First-principles data

r2SCAN+rVV10 predicts that an Ag interstitial defect (Ag(i)) in Hg2In8SnSe3S13 (space group R3m) has a volume that one added Ag atom takes up of 21.7 Å³ and a change of the cell's net moment with one Ag atom added of 0.00 μB.